First-principles data

1. amorphous Sn13Se87: r2SCAN+rVV10 (remark: a learned potential made the glass) ρ 4.48 g cm⁻³
2. orthorhombic BaPdTlPb intermetallic in Cmc21: r2SCAN meta-GGA V_zz at the Ba nucleus -7.55 ×10²¹ V/m², electric field gradient asymmetry η at the barium nucleus 0.98, magnitude of the Ba quadrupole coupling constant 43.1 MHz, highest-frequency Ba NQR line 24.7 MHz, V_zz at the Pd nucleus 5.73 ×10²¹ V/m², electric field gradient asymmetry η at the palladium nucleus 0.29
3. Ag2SnSb in R-3m: r2SCAN meta-GGA (remark: doubtful: it relaxed to a cell whose proportions differ from the given one's by over 8%) softest optical mode frequency at q = 0 (negative if unstable) 57.53 cm-1
4. Heusler CeAu2In: r2SCAN meta-GGA mean net atomic charge of Ce from Bader analysis 1.60 e, mean net atomic charge of Au from Bader analysis -0.97 e, mean net atomic charge of In from Bader analysis 0.35 e
5. monoclinic magnesium zirconium oxide Mg2ZrO4 in C2/m: optPBE-vdW electron effective mass m* 0.86 mₑ
6. monoclinic Y3SbO3 in C2/m: r2SCAN meta-GGA distance to the convex hull 39 meV atom⁻¹, E_coh 6.47 eV per atom, mass density 5.59 g cm⁻³, SOC-corrected formation energy -3.127 eV per atom
7. hexagonal CaLaPd2Pt6B2 in P6/mmm: r2SCAN meta-GGA mean atoms-in-molecules (AIM) basin volume for Ca 12.2 Å^3, mean atoms-in-molecules (AIM) basin volume for La 21.2 Å^3, mean atoms-in-molecules (AIM) basin volume for Pd 17.4 Å^3, mean atoms-in-molecules (AIM) basin volume for Pt 19.2 Å^3, mean atoms-in-molecules (AIM) basin volume for B 6.2 Å^3
8. rhombohedral Mg3B4O in R-3m: r2SCAN+rVV10, harmonic r2SCAN frequency of the lowest optical mode at Γ (negative values denote imaginary frequencies) 82 cm-1, highest Γ-point phonon frequency without LO-TO splitting (r2SCAN) 721 cm-1, r2SCAN minimum phonon frequency ω_min over cell-doubling modes (< 0 if imaginary) 44 cm-1, r2SCAN most negative phonon frequency (0 if no imaginary modes) 0 cm-1, maximum phonon energy ħω_max (r²SCAN) 838 cm-1, ⟨ω_ph⟩ (r2SCAN) 464 cm-1
9. tetragonal niobium tin boride Nb5SnB2 in I4/mcm: r2SCAN meta-GGA interband ε_2 at 0.5 eV 50, interband ε_2 at 0.75 eV 48, interband ε_2 at 1 eV 38, interband ε_2 at 1.25 eV 32, interband ε_2 at 1.5 eV 31, interband ε_2 at 2 eV 22
10. orthorhombic MnNiGe in Pnma, double counting: fixed, kelvin: 600: r2SCAN+DMFT at 600 K with a fixed double counting, paramagnetic charge gap of the paramagnetic DMFT solution 0.0 eV, largest persistent on-site moment along one axis in the paramagnetic DMFT solution 3.08 μ_B, largest unscreened (instantaneous) local moment along one axis within DMFT 3.35 μ_B
11. orthorhombic barium copper fluoride Ba2CuF6 in Cmce: r2SCAN+U Cu local moment 0.79 μ_B
12. orthorhombic BaTeS3 in Pnma, F_S center, on the 8d position, fractional coordinates 0.12, 0.51, 0.84: r2SCAN+rVV10 with HSE06 band edges zero-phonon line for hole capture in charge state 0 1.41 eV, reorganization energy for hole capture by the q = 0 defect 1.33 eV
13. orthorhombic calcium indium nitride Ca2InN in Cmcm: r2SCAN meta-GGA Drude plasma frequency in the a direction 4.0 eV, ω_p (E ∥ b) 0.53 eV, c-axis plasma frequency 2.8 eV
14. monoclinic potassium magnesium copper sulfide KMgCuS2 in P2/c, P = 1.5 GPa: PET-OMAD-S (machine-learned potential) volume per atom 21.6 Å³/atom
15. tetragonal BaSrCa2Rh intermetallic in P4/mmm: r2SCAN meta-GGA V_zz at the Sr nucleus -8.61 ×10²¹ V/m², electric field gradient asymmetry η at the strontium nucleus 0.00, magnitude of the Sr quadrupole coupling constant 63.5 MHz, highest-frequency Sr NQR line 10.6 MHz, V_zz at the Ca nucleus -4.12 ×10²¹ V/m²
16. monoclinic potassium erbium bismuth telluride K2ErBiTe4 in P2/m: r2SCAN+rVV10 potassium 3p occupation number per atom 6.0, K 3p-band center vs. VBM (occupied states) -13.60 eV, erbium 5d occupation number per atom 1.8, bismuth 6s occupation number per atom 2.0, Bi 6s-band center vs. VBM (occupied states) -10.18 eV, bismuth 6p occupation number per atom 2.5